DFT results

crystal  symmetry  functional  result
Zr$_{3}$Co$_{2}$Pd  P4/mmm, no. 123  r²SCAN  bulk modulus K 137 GPa
RuSbS  P2$_{1}$/c, no. 14  r2SCAN+rVV10  exothermicity of the O$_{2}$ uptake reaction 4.16 eV per molecule; O$_{2}$ mass uptake (step 1) 12.6 %